Ge3SnTa4 (Pm) by r2SCAN+SOC => unit cell volume 152.3 Å³, number of formula units Z 1
AsKMg4P2 (P4/mmm) by r2SCAN => unit cell volume (8 atoms) 195.8 Å³
C2HfTa (R-3m) by PET-OMat-S (machine-learned potential) => unit cell volume (hexagonal axes, 24 atoms) 283.9 Å³, volume per atom 11.83 Å³
zinc-blende CoN by TM => unit cell volume 75.26 Å³, number of formula units Z 4
In8Ni3Pd (Pm-3m) by PBEsol => unit cell volume (12 atoms) 237.0 Å³
BCa2Ir2Si2 (C2/m) by r2SCAN => unit cell volume (14 atoms) 247.8 Å³, volume per atom 17.70 Å³
Mo2SiTc (P4_2/mmc) by r2SCAN => unit cell volume (Z = 2) 114.2 Å³, volume per atom 14.27 Å³
Cr3Ge5Se2Te6 (Cm) by PBEsol => unit cell volume (32 atoms) 744.1 Å³, volume per atom 23.25 Å³
ZnScInSe4 (C2/c) by r2SCAN+rVV10 => unit cell volume (56 atoms) 1443 Å³
CdS (P3_121) by Stillinger-Weber (force field) (remark: doubtful) => unit cell volume 146.0 Å³, number of atoms in the cell 6
Cu3Ti (Fm-3m) by PET-OMAD-S (machine-learned potential) => unit cell volume (Z = 4) 199.1 Å³
AuPtSr8 (C2/m) by PET-OMat-S (machine-learned potential) => unit cell volume 946.5 Å³, number of atoms in the cell 20
Lu4Sn3GeO14 (R-3m) by r2SCAN => unit cell volume (hexagonal axes) 796.7 Å³, number of atoms in the cell 66
ordered Ge0.25Si0.75O2 (P2/m) by PBEsol => unit cell volume (12 atoms) 99.93 Å³
Ba2CaSnTe4 (P2/m) by r2SCAN => unit cell volume 305.5 Å³, number of formula units Z 1
Al2Fe3Ga (P4/mmm) by r2SCAN (remark: doubtful: it relaxed to a cell whose proportions differ from the given one's by over 8%) => unit cell volume (Z = 1) 75.77 Å³
CrRh2Sn (Fm-3m) by r2SCAN => unit cell volume 245.2 Å³, number of formula units Z 4
Ir2MoZr3 (Cmmm) by PET-MAD-S 1.6 (machine-learned potential) => unit cell volume (Z = 2) 216.6 Å³, volume per atom 18.05 Å³
C2Y (C2/m) by HSE12+SOC => unit cell volume 157.4 Å³, number of formula units Z 4
AgMg2Ni (Fm-3m) by r2SCAN => unit cell volume (16 atoms) 254.0 Å³, volume per atom 15.88 Å³
AgInSe4Si (I-4) by HSE06 => unit cell volume 390.3 Å³, number of atoms in the cell 14
GeSi (P3m1) by BLYP => unit cell volume 138.4 Å³, number of formula units Z 3, volume per atom 23.07 Å³
MoCo5 (Cmmm) by HSE06 (remark: doubtful: it relaxed to a cell whose proportions differ from the given one's by over 8%) => unit cell volume (Z = 2) 150.1 Å³
Yb (P6_3/mmc) by LDA => unit cell volume (2 atoms) 67.68 Å³